Simulation summary

The N_Te defect in ordered Mg₀.₇₅Cd₀.₂₅Te in P4̄3m, #215 was studied in r2SCAN+rVV10 with HSE06 band edges (remark: further charges may be stable), where its photoluminescence linewidth at 300 K for recombination of a conduction-band electron with the defect in charge state 0 equals 0.36 eV.
The Se_Hg defect in HgBeSe₂ in I4̄2d, #122 was studied in r2SCAN with HSE06 band edges (remark: further charges may be stable), where its photoluminescence linewidth at 300 K for recombination of a conduction-band electron with the defect in charge state +1 equals 0.38 eV.
Within r2SCAN with HSE06 band edges, the V_Cu defect in CuMg₂GaS₄ in I4̄2m, #121 (remark: further charges may be stable) is found to have a photoluminescence linewidth at 300 K for recombination of a conduction-band electron with the defect in charge state 0 of 0.28 eV.
Within r2SCAN with HSE06 band edges, the Al_Mg defect in BaAg₂MgV₂O₈ in P3̄, #147 (remark: further charges may be stable) is found to have an emission FWHM at 300 K for hole capture in charge state 0 of 0.62 eV.
Within r2SCAN with HSE06 band edges, the Sr_Zr defect in Sr₆ZrO₈ in Fm3̄m, #225 is found to have a photoluminescence linewidth at 300 K for recombination of a conduction-band electron with the defect in charge state -1 of 0.52 eV.
The Si_As defect in SrAs₂O₆ in P3̄1m, #162 was studied in r2SCAN with HSE06 band edges, where its photoluminescence linewidth at 300 K for recombination of a conduction-band electron with the defect in charge state 0 equals 0.75 eV.
Within r2SCAN with HSE06 band edges, Si vacancy in SiB3 in Imma (site 8h at 0 0.15 0.0) (remark: further charges may be stable) is found to have an emission FWHM at 300 K for hole capture in charge state -1 of 0.36 eV.
The Seᵢ defect in ordered CdSe₀.₇₅S₀.₂₅ in Pmn2₁, #31 was studied in r2SCAN+rVV10 with HSE06 band edges, where its photoluminescence linewidth at 300 K for recombination of a conduction-band electron with the defect in charge state +1 equals 0.33 eV.
The O_Sb defect in Ca₃SbBO₃ in P6₃/mmc, #194 was studied in r2SCAN with HSE06 band edges, where its photoluminescence linewidth at 300 K for recombination of a conduction-band electron with the defect in charge state +1 equals 0.48 eV.
The V_Al defect in β-Ca₃Al₂N₄ was studied in r2SCAN with HSE06 band edges, where its photoluminescence linewidth at 300 K for recombination of a conduction-band electron with the defect in charge state -2 equals 0.53 eV.
Within r2SCAN with HSE06 band edges, the Mg_La defect in La₃YO₆ in Ia3̄, #206 is found to have a photoluminescence linewidth at 300 K for recombination of a conduction-band electron with the defect in charge state 0 of 0.70 eV.
The S_O defect in α-ZnP₂O₆ in C2/c, #15 (8f lattice site located at 0.12, 0.07, 0.66) was studied in r2SCAN with HSE06 band edges (remark: further charges may be stable), where its photoluminescence linewidth at 300 K for recombination of a conduction-band electron with the defect in charge state +1 equals 0.74 eV.